Calculated properties

* Mo2ZrO7 in P21/c: r²SCAN+rVV10 energy above competing phases 34 meV/atom
* AlGa2SbTe6 in P1: r²SCAN+rVV10 energy above competing phases 30 meV/atom
* rock-salt GeTe: r²SCAN+rVV10 (remark: with spin-orbit coupling) energy above competing phases 52 meV/atom